Q: What does r2SCAN+rVV10 give for Sc7Ge2Te2 in Imm2, No. 44?
A: The unit-cell volume (22 atoms) is 487.6 Å³.

Task: estimate the HSE06 hybrid DFT result for WMoTeSe3 in Pm, No. 6.
Answer: unit-cell volume 579.1 Å³ and number of formula units Z 4

Task: estimate the HSE06 hybrid DFT result for TaRh in P4/mmm.
Answer: unit-cell volume 31.01 Å³ and number of formula units Z 1

Q: What does MACE-MPA-0+D3(BJ) (machine-learned potential) give for chalcopyrite lithium gallium selenide?
A: The unit-cell volume (Z = 4) is 365.1 Å³.

Task: estimate the SevenNet-l3i5 (machine-learned potential) result for LiVS2 in C2/m.
Answer: unit-cell volume 121.8 Å³ and number of atoms in the cell 8

Q: What does r2SCAN meta-GGA give for Co2PdPtNi5 in Cm, No. 8?
A: The unit-cell volume (Z = 2) is 211.4 Å³.

Task: estimate the HSEsol result for Zr3MoPt2Si3 in Amm2, No. 38.
Answer: unit-cell volume 289.1 Å³, number of atoms in the cell 18 and volume per atom 16.06 Å³

Task: estimate the r2SCAN+rVV10 result for VPtSe4 in P-3m1, No. 164.
Answer: unit-cell volume (6 atoms) 125.9 Å³

Task: estimate the r2SCAN meta-GGA result for RaSnWO6 in P21/c.
Answer: unit-cell volume 528.1 Å³ and number of formula units Z 4

Q: What does r2SCAN meta-GGA give for Ni2PtP in Cmcm, No. 63?
A: The unit-cell volume (16 atoms) is 190.1 Å³.

Task: estimate the SevenNet-l3i5 (machine-learned potential) result for Mg2Pd5Au5 in C2/m, No. 12.
Answer: unit-cell volume (Z = 2) 400.2 Å³ and volume per atom 16.67 Å³

Task: estimate the r2SCAN meta-GGA result for La2AsSe in R-3m, No. 166.
Answer: unit-cell volume (hexagonal axes) 349.9 Å³, number of atoms in the cell 12 and volume per atom 29.16 Å³